Simulation summary

- Sr4SbSe2 [Cmcm]: r2SCAN+rVV10 formation energy -1.76 eV/atom
- Np(PO4)F2 [Pmmn]: r2SCAN+rVV10 formation energy -2.95 eV/atom
- cadmium telluride (CdTe) [#205]: HSE06+D3 formation energy -0.43 eV/atom; vs observed: CdTe (zincblende, F-43m): formation enthalpy = -22.1 kcal/mol
- SrCaCo8Sn4 [#97]: SevenNet-0 (machine-learned potential) formation energy -0.12 eV/atom
- Y3Pd2In2 [#65]: DFT (r2SCAN) formation energy -0.81 eV/atom
- PrCoGe3 [I4mm]: DFT (r2SCAN) formation energy -0.52 eV/atom
- Ga0.25Fe0.75N [F-43m], random alloy: DFT (r2SCAN) formation energy -0.22 eV/atom
- La5Sn11 [#71]: DFT (r2SCAN) formation energy -0.67 eV/atom
- In2GaAsSb2 [#115]: hybrid DFT (HSE06) formation energy -0.26 eV/atom
- Mg2MnSe3 [Imm2]: r2SCAN+rVV10 formation energy -1.26 eV/atom
- In2SiTe [#122]: HSE06+D3 formation energy -0.07 eV/atom
- C6H18Cl2MnN18O4 [P3]: r2SCAN+rVV10 formation energy -0.09 eV/atom